Simulation summary

According to DFT (r2SCAN), Ti4PN2S (P-6m2) has a highest NQR line (S) of 2.52 MHz.
According to DFT (r2SCAN), hexagonal CaGa4Y (P6/mmm) has a highest NQR line (Ga) of 5.24 MHz.
According to DFT (r2SCAN), orthorhombic AuCo2Th2 (Cmmm) has a highest NQR line (Th) of 178 MHz, a field gradient Vzz (Co) of -6.23 ×10²¹ V/m² and a field gradient's asymmetry (Co) of 0.75.
According to DFT (r2SCAN), K2LaAtO6 (Fm-3m) has a highest NQR line (O) of 2.62 MHz.
At the DFT (r2SCAN) level, cubic BaCoH6K (F-43m) shows a highest NQR line (H) of 0.053 MHz.
At the DFT (r2SCAN) level, cubic AlH6KRb2 (Fm-3m) shows a highest NQR line (H) of 0.033 MHz.